| Compound | Space group | Method | Result |
|---|---|---|---|
| CuErPbSe3 | Pnma | r2SCAN | field gradient Vzz (Pb) -6.16 ×10²¹ V/m²; field gradient's asymmetry (Pb) 0.12; field gradient Vzz (Cu) -1.36 ×10²¹ V/m²; field gradient's asymmetry (Cu) 0.34; quadrupole coupling size (Cu) 7.25 MHz; highest NQR line (Cu) 3.69 MHz |
| ordered Ni3Sn0.5Si0.5 | P4/mmm | r2SCAN | mean interband ε2 from 800 to 2500 nm 64 |